| formula | symmetry | method | result |
|---|---|---|---|
| Zr2SnGeO8 | Cmm2 | PBEsol | volume of the unit cell 282.4 Å³; number of formula units Z 2 |
| ScTi3N5 | Pbam | r2SCAN | volume of the unit cell (36 atoms) 368.6 Å³ |